Computed values

r²SCAN run on HgRhF6 (mercury rhodium fluoride) [R-3] finished: unit cell volume (hexagonal axes) = 335.8 Å³, number of atoms in the cell = 24
r²SCAN run on VW2Pt8 [C2/m] finished: unit cell volume (Z = 2) = 332.6 Å³
MACE-MPA-0 (machine-learned potential) run on Ni-In-Sn compound Ni6InSn5 [R32] finished: cell volume V (hexagonal axes) = 637.1 Å³, number of formula units Z = 3
GGA-PBEsol run on Hf2ZrRu3Co3Al3 [Imm2] finished: unit cell volume (24 atoms) = 339.9 Å³
PBE+U run on Eu2BN2F [Pnma] finished: volume of the conventional unit cell (Z = 4) = 419.3 Å³, volume per atom = 17.47 Å³
r²SCAN run on Ba-Sr-Pd compound Ba2SrPd2 [R-3] finished: volume of the conventional unit cell (hexagonal axes) = 1544 Å³, number of atoms in the cell = 45
r²SCAN+D3(BJ)-ATM run on ScZn2 [Fd-3m] finished: unit cell volume (24 atoms) = 391.7 Å³
DFT-LDA run on FeOCl-type zirconium nitride chloride finished: unit cell volume = 111.5 Å³, number of atoms in the cell = 6
r²SCAN run on LaIr2GaGe (lanthanum iridium gallium germanide) [P4/nmm] finished: unit-cell volume = 187.4 Å³, number of atoms in the cell = 10
r²SCAN run on Zr-Ru-Pd-Al compound Zr3RuPd2Al3 [P-62m] finished: volume of the conventional unit cell = 158.6 Å³, number of atoms in the cell = 9, volume per atom = 17.62 Å³
PBEsol+D3(BJ) run on CdZnCl4 (cadmium zinc chloride) [C2/m] finished: volume of the conventional unit cell = 523.8 Å³, number of formula units Z = 4, volume per atom = 21.82 Å³
GGA-PBEsol run on Sc2GaN3 (scandium gallium nitride) [I4/mmm] finished: unit cell volume = 128.5 Å³, number of formula units Z = 2, volume per atom = 10.71 Å³
r²SCAN run on β-osmium tetraphosphide finished: unit cell volume (15 atoms) = 235.1 Å³
r²SCAN+rVV10 run on RbAgSe3 [C2/c] finished: unit cell volume = 583.0 Å³, number of formula units Z = 4
PET-MAD-S 1.6 (machine-learned potential) run on Au-Cu-In compound Au2CuIn [P3m1] finished: cell volume V = 214.7 Å³, number of formula units Z = 3, volume per atom = 17.89 Å³
r²SCAN run on Ba2IrO4 [I4/mmm] finished: unit cell volume (14 atoms) = 215.2 Å³
PET-OMat-S (machine-learned potential) run on Ni2AgAuSe8 (nickel silver gold selenide) [C2/m] finished: unit cell volume = 521.8 Å³, number of atoms in the cell = 24, volume per atom = 21.74 Å³
HSE06+D3 run on Cu2SnBr6 (copper tin bromide) [R-3] finished: volume of the conventional unit cell (hexagonal axes, Z = 3) = 769.8 Å³
r²SCAN run on SrGaH5 (strontium gallium hydride) [Pnma] finished: cell volume V (28 atoms) = 352.5 Å³
rigid-ion Morse (force field) run on SnSi2O6 [C2] finished: unit cell volume = 266.8 Å³, number of atoms in the cell = 18
GGA-PBEsol run on Ti-W-In compound Ti2WIn [P4/mmm] finished: volume of the conventional unit cell = 67.98 Å³, number of formula units Z = 1, volume per atom = 17.00 Å³
GGA-PBE run on TiO2 [P42/nmc] finished: cell volume V = 60.67 Å³, number of formula units Z = 2, volume per atom = 10.11 Å³
GGA-PBE run on Ba3AlSe4F [I4/mcm] finished: conventional cell volume (Z = 4) = 1040 Å³
r²SCAN run on Ca4Ga3Si5 [Fmm2] finished: cell volume = 1011 Å³, number of formula units Z = 4, volume per atom = 21.07 Å³